Computed values

Formula, Space group, Functional, Remark, Result
Au3GaAl8, Pm-3m, revTPSS, -, magnetic moment 0.00 μB per formula unit
orthorhombic Pd5Fe2, "Immm, orthorhombic", DFT-PBEsol, another spin order may be lower, total spin moment 7.64 μB per formula unit
tetragonal Mn2Nb3Ge, "I41/amd, tetragonal", DFT (r2SCAN), -, total spin moment per formula unit 0.00 μB
tetragonal Pd15CoMn4, "P4/mmm, tetragonal", DFT (r2SCAN), another spin order may be lower, magnetic moment 23.31 μB/formula unit
MoSi2-type ZnTi2, -, DFT (r2SCAN), -, total magnetic moment 0.00 μB per formula unit
tetragonal Pd2NiO3, "P42/mmc, tetragonal", r2SCAN+U, the magnetic order is undecided, net moment m per formula unit 0.65 Bohr magnetons
tetragonal Mn2NiN2, "I4/mmm, tetragonal", DFT (r2SCAN), -, total magnetic moment 0.13 μB per formula unit
monoclinic HgMnF2, "C2/m, monoclinic", DFT (r2SCAN), -, magnetic moment per formula unit 0.00 μB
Ni9In7Se4, R-3m, r2SCAN+rVV10, the magnetic order is undecided, total magnetic moment per formula unit 0.86 μB
tetragonal GaAg6Mg2, "P42/mnm, tetragonal", r2SCAN+rVV10, -, net moment m per formula unit 0.00 Bohr magnetons
CaAlIrO5, C2/c, DFT (r2SCAN), -, net magnetic moment 0.00 μB/formula unit
ZrCu7Al5, Imm2, DFT (r2SCAN), -, net magnetic moment 0.00 μB/formula unit
monoclinic WMnKBr6, "Cm, monoclinic", r2SCAN+U+rVV10, -, net moment per formula unit 0.00 μB
V3B2C2, R-3m, DFT-PBE, -, magnetic moment 0.00 μB/formula unit
CoAl2Si2, C2/m, DFT (r2SCAN), -, net magnetic moment 0.00 μB per formula unit
InGa5S6, Cm, DFT (r2SCAN), -, magnetic moment 0.00 μB per formula unit